Computed values

[r²SCAN+D4] BiCu2SbS4 [Pm]: unit-cell volume = 166.7 Å³, number of formula units Z = 1
[MACE-MPA-0 (machine-learned potential)] CaScSe2 [P4/mmm]: unit-cell volume = 92.91 Å³, number of formula units Z = 1
[r²SCAN] K3VO(CO3)(O2)2 [Cm]: unit-cell volume = 384.5 Å³, number of formula units Z = 2
[HSE06] Sr4GeS5 [I4/m]: unit-cell volume (20 atoms) = 522.8 Å³, volume per atom = 26.14 Å³
[PBEsol] Rb2Mg2AsSb [P4mm]: unit-cell volume = 184.4 Å³, number of atoms in the cell = 6
[LDA] NbHfC [P3m1]: unit-cell volume = 43.21 Å³, number of formula units Z = 1
[LDA] PdCu5Sb3 [Pmmn]: unit-cell volume (Z = 2) = 281.2 Å³
[r²SCAN] samarium digermanate [P21/c]: unit-cell volume (Z = 4) = 565.4 Å³, volume per atom = 12.85 Å³
[r²SCAN+U] Na4Sc3MoO8 [R-3m]: unit-cell volume (hexagonal axes) = 559.7 Å³, number of formula units Z = 3
[PET-OMat-S (machine-learned potential)] Mn4Co2CuAuAl8 [Fmmm]: unit-cell volume = 843.3 Å³, number of formula units Z = 4, volume per atom = 13.18 Å³
[r²SCAN] FeRuP [Pnma]: unit-cell volume (Z = 4) = 156.0 Å³
[LDA] HfZrTiN3 [P3m1]: unit-cell volume = 64.15 Å³, number of atoms in the cell = 6, volume per atom = 10.69 Å³
[r²SCAN] wurtzite MgO [P63mc]: unit-cell volume = 47.14 Å³, number of atoms in the cell = 4, volume per atom = 11.78 Å³
[r²SCANh] Li2BaSnS4 [I-42m]: unit-cell volume = 382.2 Å³, number of atoms in the cell = 16, volume per atom = 23.89 Å³
[MACE-MPA-0 (machine-learned potential)] Sc2BiO2 [I4/mmm]: unit-cell volume (Z = 2) = 172.9 Å³
[optB88-vdW] Fe3As [Pm-3m]: unit-cell volume = 50.08 Å³, number of formula units Z = 1
[SCAN] CoGa3 [P42/mnm]: unit-cell volume (Z = 4) = 240.7 Å³
[PET-OMat-S (machine-learned potential)] ordered GaP0.25Sb0.75 [Amm2]: unit-cell volume = 442.2 Å³, number of atoms in the cell = 16, volume per atom = 27.64 Å³
[BEEF-vdW] NbPtGe [P21/m]: unit-cell volume (6 atoms) = 99.73 Å³
[PET-OMat-S (machine-learned potential)] NiIn3 [P63/mmc] (remark: doubtful: it relaxed to a cell whose proportions differ from the given one's by over 8%): unit-cell volume = 194.4 Å³, number of formula units Z = 2
[r²SCAN] Nb2Ni [P4/nmm]: unit-cell volume (Z = 2) = 93.22 Å³, volume per atom = 15.54 Å³
[r²SCAN] FeCo2Ga4 [I4/mmm] (remark: doubtful): unit-cell volume (Z = 2) = 185.8 Å³
[PBEsol] ordered In0.5Ga0.25Al0.25N [Pm]: unit-cell volume = 103.9 Å³, number of atoms in the cell = 8, volume per atom = 12.99 Å³
[r²SCAN] La9ScAl4S21 [R3]: unit-cell volume (hexagonal axes) = 4966 Å³, number of formula units Z = 6